Computed values

r²SCAN run on ZnP (zinc phosphide) in #61 finished: average QTAIM atomic volume of Zn = 13.5 Å³, average QTAIM atomic volume of P = 20.8 Å³
r2SCAN with spin–orbit coupling run on BaCaMgSb₂ (barium calcium magnesium antimonide) in #36 (remark: The undoped crystal's own electrons and holes change the coefficient by 10 μV/K or more up to 10¹⁸ per cm³ at 600 K and up to 10¹⁹ at 900 K, and the second set's often at heavier doping and lower temperature too. Those values hang on the gap, and on giving electrons and holes the same relaxation time. r2SCAN usually makes a gap too narrow. HSE06 gives these bands a gap of 0.63 eV) finished: Sc (undoped, 300 K) = 595 μV K⁻¹, Sc (undoped, 600 K) = 334 μV K⁻¹, Sc (undoped, 900 K) = 240 μV K⁻¹